DFT results

Crystal, Space group, Theory, Absorption cross section per unit volume of a small sphere in water from 400 to 700 nm [μm²/μm³], Absorption cross section per unit volume of a small sphere in water from 700 to 1350 nm [μm²/μm³]
HfCr2Al5 intermetallic, I4/mmm, DFT-r2SCAN, 12, 4.1
SrNi5Sn2 intermetallic, Immm, DFT-r2SCAN, 24, 5.3